r²SCAN+rVV10 gives Ca3InAs3 (space group Pnma, no. 62) an energy above hull of 0.0 meV/atom, a cohesive energy of 3.83 eV/atom and a density of 4.27 g/cm³.